Calculated properties

| Compound | Theory | Remark | E_form [eV/atom] |
|---|---|---|---|
| glassy 92SiO2–8TiO2 (mol%) | r²SCAN | a learned potential made the glass | -2.922 |
| amorphous Si91Sc9 oxide | r²SCAN | a learned potential made the glass | -2.945 |
| amorphous Al0.75Si0.1Y0.1Sc0.05O1.55 | r²SCAN | a learned potential made the glass | -3.208 |
| amorphous Si0.55Ta0.45O2.23 | r²SCAN | a learned potential made the glass | -2.923 |